La3Zn2Ga4 (space group C2/m, monoclinic)
functional: r²SCAN
average QTAIM charge of La: 1.47 e
average QTAIM charge of Zn: -0.46 e
average QTAIM charge of Ga: -0.87 e

Zr2Ir2In (space group P4/mbm, tetragonal)
functional: r²SCAN
average QTAIM charge of Zr: 1.71 e
average QTAIM charge of Ir: -1.71 e
average QTAIM charge of In: 0.01 e

RbPt2S3 (space group R-3m, rhombohedral), H_i
functional: DD-RSH-CAM
(+1/0) CTL above the VBM: 0.80 eV
(+1/0) CTL below the CBM: 1.79 eV
(0/-1) CTL above the VBM: 1.95 eV
(0/-1) CTL below the CBM: 0.64 eV

ZnAl5 (space group P4/mmm, tetragonal)
functional: r²SCAN
CIE L*: 95
a* (CIELAB colour): -2
colour coordinate b*: -1
colour coordinate C* (CIELAB): 2

CdZnP4 (space group P41, tetragonal)
functional: r²SCAN+rVV10
total magnetic moment per atom: 0.00 Bohr magnetons per atom

WMo3VC5 (space group Amm2, orthorhombic), +2% uniaxial deformation along [001], cell otherwise fixed
functional: CHGNet 0.3.0 (machine-learned potential)
energy difference ΔE with respect to the unstrained lattice: 4.895 meV/atom
uniaxial stress (tension positive): 7.700 GPa

Ti6O (space group P-31m, trigonal), uniaxial strain ε = -1% along [11-20]
functional: CHGNet 0.3.0 (machine-learned potential)
remark: without LO-TO splitting
ω_max(Γ): 196 cm-1

VW4B3 (space group Cmcm, orthorhombic)
functional: r²SCAN
shear modulus G: 203 GPa
modulus of elasticity: 507 GPa